When C4H10INO (P2_1/c) is calculated with r²SCAN+rVV10, the electron effective mass at 3° from the normal to the ab plane is 0.57 m₀, the electron effective mass me* along the b direction is 0.95 m₀ and the electron effective mass at 3° from the a axis is 2.6 m₀.

We ran r²SCAN on PaIrS4 (Cccm) and found that its electron effective mass me* along the b direction is 0.92 m₀, its electron effective mass along a is 1.4 m₀ and its electron effective mass along [001] is 2.1 m₀.

When NaAs (P2_12_12_1) is calculated with r²SCAN, the electron effective mass along a is 0.22 m₀, the electron effective mass along [001] is 0.47 m₀ and the electron effective mass me* along the b direction is 0.98 m₀.

Experiment gives BaTiO3 (P4mm) an electron mass of 6.5 m_e (n-type). When h-barium metatitanate is calculated with r²SCAN, the me* (∥ ab) is 0.82 m₀ and the electron effective mass along [001] is 0.95 m₀.

We ran r²SCAN+U on CaV4O8 (Cm) and found that its electron effective mass me* along the b direction is 2.6 m₀ and its electron effective mass along a is 3.4 m₀.

When Rb2Pb2Te2Se (C2/m) is calculated with r²SCAN+rVV10, the electron effective mass at 12° from the normal to the ab plane is 0.31 m₀, the electron effective mass me* along the b direction is 0.98 m₀ and the electron effective mass at 12° from the a axis is 1.6 m₀.

We ran r²SCAN on NASICON-type RbHf2(PO4)3 and found that its me* (∥ ab) is 4.4 m₀ and its electron effective mass along [001] is 2.3 m₀.

We ran r²SCAN+rVV10 on CsMnSbS3 (Cmcm) and found that its electron effective mass along [001] is 0.068 m₀, its electron effective mass along a is 11 m₀ and its electron effective mass me* along the b direction is 33 m₀.

We ran r²SCAN+rVV10 on C2H6N3O4PS (Cc) and found that its effective mass of electrons at an angle of 25° to [101] is 2.0 m₀ and its effective mass of electrons at an angle of 4° to [10−1] is 7.3 m₀.

We ran r²SCAN+rVV10 on Cs2Rb2OI2 (I4/mmm) and found that its me* (∥ ab) is 0.35 m₀ and its electron effective mass along [001] is 0.41 m₀.

When LiMgInF6 (P4_2nm) is calculated with r²SCAN, the me* (∥ ab) is 0.65 m₀ and the electron effective mass along [001] is 0.63 m₀.

We ran r²SCAN+rVV10 on C3H6NO5PZn (P2_1/c) and found that its electron effective mass at 6° from the normal to the ab plane is 1.9 m₀, its electron effective mass me* along the b direction is 3.2 m₀ and its electron effective mass at 6° from the a axis is 11 m₀.